Calculations on YLaO2Te (No. 107) with HSE06 hybrid DFT yield a volume of the unit cell of 206.6 Å³ and a number of atoms in the cell of 10.

Calculations on GaIr3Mn4 (No. 119) with r2SCAN meta-GGA yield a volume of the unit cell (Z = 2) of 222.4 Å³ and a volume per atom of 13.90 Å³.